DFT results

Formula	Symmetry	System	Method	Result
IrNa<sub>3</sub>O<sub>4</sub>	No. 65	-	r²SCAN	electron effective mass along the c axis 5.9 m₀; effective electron mass in the a direction 31 m₀
BC<sub>5</sub>Cl<sub>2</sub>MnO<sub>5</sub>	No. 43	pressurized to 2 GPa	HSE06+D3	longest O–neighbour distance in the first coordination sphere 1.142 angstrom; relative volume change -13.57 %
GeLa<sub>2</sub>MgO<sub>6</sub>	No. 148	under biaxial strain of -1% in the (0001) plane	TASK	CBM effective mass 1.99 m₀
Mn<sub>2</sub>O<sub>8</sub>V<sub>3</sub>	No. 29	-	r2SCAN+U	K<sub>0</sub> 139 GPa